First-principles data

When orthorhombic SrGd2O4 (Pnma) is calculated with r2SCAN, quasi-harmonic to first order, at constant pressure, with the electrons' part, if any, the r2SCAN-calculated heat capacity Cp at room temperature is 152.6 J/(mol K). When Zr2IrAl3 (P63/mmc) is calculated with r2SCAN meta-GGA, the energy above the convex hull is 11 meV atom⁻¹, the cohesive energy is 5.72 eV/atom, the DOS at the Fermi level is 0.53 per eV per atom, the unrenormalised electronic heat capacity coefficient is 7.44 mJ/(mol K²), the ρ is 7.40 g/cm3 and the formation energy with SOC is -0.838 eV/atom. We ran r2SCAN meta-GGA on WCrSi2 (P4mm) and found that its energy above the convex hull is 86 meV atom⁻¹, its cohesive energy is 5.36 eV/atom, its DOS at the Fermi level is 0.28 per eV per atom, its unrenormalised electronic heat capacity coefficient is 2.60 mJ/(mol K²), its ρ is 9.47 g/cm3 and its formation energy with SOC is -0.153 eV/atom. We ran PBEsol+DMFT on orthorhombic TaMo2N (Cmmm) and found that its electronic specific heat coefficient Cel/T is 6.092 mJ/(mol K²). We ran r2SCAN+U on MnSnSb2O8 (Cmmm) and found that its 50 K vibrational entropy is 10 J/(mol K), its 100 K vibrational entropy is 46 J/(mol K), its 200 K vibrational entropy is 134 J/(mol K), its 298 K vibrational entropy is 214 J/(mol K), its 600 K vibrational entropy is 391 J/(mol K) and its 1000 K vibrational entropy is 536 J/(mol K). We ran r2SCAN+U on rhombohedral NiTi4(PO4)6 (R-3) and found that its constant-volume heat capacity at 50 K is 70 J/(mol K), its constant-volume heat capacity at 100 K is 206 J/(mol K), its constant-volume heat capacity at 200 K is 424 J/(mol K), its constant-volume heat capacity at 298 K is 560 J/(mol K), its constant-volume heat capacity at 600 K is 749 J/(mol K) and its constant-volume heat capacity at 1000 K is 822 J/(mol K). In experiments on Al2O3 (alumina), the linear thermal expansion coefficient is 8.8 10⁻⁶/K (ceramic). In experiments on Al2O3 (phase not stated), the linear thermal expansion coefficient is 8.3 10⁻⁶/K (in the basal plane) and the heat capacity is 76.5 J/(mol K) (300 K). In experiments on Al2O3 (sapphire, R-3c), the linear thermal expansion coefficient is 7 10⁻⁶/K (single crystal, along c). In experiments on Al2O3 (α-Al2O3 (trigonal), R-3c), the Grüneisen parameter is 1.279 (single crystal, 300 K, from Hill average bulk modulus, resonance). We ran PET-OMAD-S (machine-learned potential) on rhombohedral Al2O3 (aluminum oxide) (R-3) and found that its minimum optical phonon frequency ω_min at the Γ point (imaginary modes negative) is 273.6 1/cm, its direction-averaged CLTE at room temperature is 5.571 10⁻⁶/K, its linear thermal expansivity normal to the c-axis at room temperature is 6.327 10⁻⁶/K, its linear thermal expansivity along c at room temperature is 4.060 10⁻⁶/K, its Grüneisen constant γ at room temperature is 1.067 and its heat capacity at room temperature under constant pressure is 81.70 J/(mol K). We ran r2SCAN+rVV10 on orthorhombic La3MnS6 (Cmc2_1) and found that its constant-volume heat capacity at 50 K is 74 J/(mol K), its constant-volume heat capacity at 100 K is 154 J/(mol K), its constant-volume heat capacity at 200 K is 215 J/(mol K), its constant-volume heat capacity at 298 K is 233 J/(mol K), its constant-volume heat capacity at 600 K is 245 J/(mol K) and its constant-volume heat capacity at 1000 K is 248 J/(mol K). We ran r2SCAN meta-GGA on monoclinic AgZn2In (Cm) and found that its energy above the convex hull is 106 meV atom⁻¹, its cohesive energy is 1.99 eV/atom, its DOS at the Fermi level is 0.27 per eV per atom, its unrenormalised electronic heat capacity coefficient is 2.56 mJ/(mol K²) and its ρ is 8.12 g/cm3. We ran PBEsol+DMFT on GaVSe4 (Pnc2) and found that its electronic specific heat coefficient Cel/T is 5.946 mJ/(mol K²). When monoclinic Pb2WTiO6 (C2/m) is calculated with PBEsol+DMFT, the electronic specific heat coefficient Cel/T is 10.68 mJ/(mol K²). We ran r2SCAN meta-GGA on tetragonal La2IrIn8 (P4/mmm) and found that its constant-volume heat capacity at 50 K is 146 J/(mol K), its constant-volume heat capacity at 100 K is 228 J/(mol K), its constant-volume heat capacity at 200 K is 261 J/(mol K), its constant-volume heat capacity at 298 K is 268 J/(mol K), its constant-volume heat capacity at 600 K is 273 J/(mol K) and its constant-volume heat capacity at 1000 K is 274 J/(mol K). When tetragonal PtCoGeSi (P4mm) (in the PtTiGeSi lattice) is calculated with PBEsol+DMFT, the electronic specific heat coefficient Cel/T is 10.268 mJ/(mol K²). When the (11-20) surface of AgCu3Ni2Sn2 (R-3m) (6.4 Å film) is calculated with PBEsol+DMFT, the electronic specific heat coefficient Cel/T is 12.576 mJ/(mol K²). We ran r2SCAN meta-GGA on tetragonal TaPdGa (I4mm) and found that its energy above the convex hull is 74 meV atom⁻¹, its cohesive energy is 5.38 eV/atom, its DOS at the Fermi level is 0.37 per eV per atom, its unrenormalised electronic heat capacity coefficient is 2.64 mJ/(mol K²), its ρ is 12.8 g/cm3 and its formation energy with SOC is -0.408 eV/atom. We ran r2SCAN meta-GGA on CuGeP2 (I-42d) and found that its energy above the convex hull is 60 meV atom⁻¹, its cohesive energy is 3.72 eV/atom, its DOS at the Fermi level is 0.55 per eV per atom, its unrenormalised electronic heat capacity coefficient is 5.16 mJ/(mol K²) and its ρ is 4.43 g/cm3.